Computed values

compound	symmetry	method	average volume per atom [Å³ per atom]
VRuCoCd	P4mm	DFT-r2SCAN	14.0
V₃Mo₃Ni₂	R32	PET-OMat-S (machine-learned potential)	13.6
Sr₂WO₄	I4/mmm	DFT-r2SCAN	14.2
L12 NbRu₃	-	DFT-PBEsol	14.3
CaCo₃P₂	C2/m	DFT-r2SCAN	13.2
ordered AlP₀.₂₅As₀.₂₅Sb₀.₅	Pmm2	MS1	25.6
ZrRuIrAl	Imm2	MACE-MPA-0 (machine-learned potential)	15.7
Sr₃As₄S₉	Pna2₁	DFT-r2SCAN	24.6